Computed values

1. SnSe2 [I-42d]: r2SCAN cell volume V 389.3 Å³, number of formula units Z 4
2. PbZrO₃ (PZO) [P2₁/m]: PET-MAD-S 1.6+D3(BJ) (machine-learned potential) cell volume V (10 atoms) 137.2 Å³, volume per atom 13.72 Å³